First-principles data

* Al5Ru in P-62m: r²SCAN worst-axis resistivity scaling figure of merit ρ_0 × λ 18.2 ×10⁻¹⁶ Ω m²
* Li3AsO4 in P-43n, (001) biaxial strain, ε = -3%: HSE06 onset of the high-absorption region (α ≥ 10/μm) 6.997 eV, spectral reflectance at 589 nm 6.090 %, optical constant n at 589 nm 1.655, Im(ñ) at 589 nm 0.000, optical constant n at 193 nm 1.918, Im(ñ) at 193 nm 0.002
* Ti3CrIr2 in P4/mmm: r²SCAN ε″ (interband, 3 eV) 21, ε″ (interband, 5 eV) 14
* MgKAsTe3 in P21/m: r²SCAN+rVV10 calculated direct band gap 1.44 eV, calculated band gap including spin-orbit coupling 1.03 eV